Simulation summary

Mg12HfV4O18 (magnesium hafnium vanadium oxide) (P2/m) (temperature: 300) was studied in r²SCAN+U (remark: without scattering by spins), where its phonon thermal conductivity κph in the direction where it is highest, from the Boltzmann equation with r2SCAN+U at 300 K equals 19.24 W m-1 K-1, its average lattice thermal conductivity of the isotopically pure crystal at 300 K (BTE, r2SCAN+U) equals 14.04 W m-1 K-1, its lattice thermal conductivity along the a axis at 300 K from the Boltzmann transport equation with r2SCAN+U equals 13.55 W m-1 K-1, its lattice contribution to the thermal conductivity along b at 300 K (Peierls–Boltzmann equation, r2SCAN with a Hubbard U correction) equals 19.24 W m-1 K-1 and its r²SCAN+U Boltzmann transport lattice thermal conductivity κ_lat along [001] at 300 K equals 6.94 W m-1 K-1.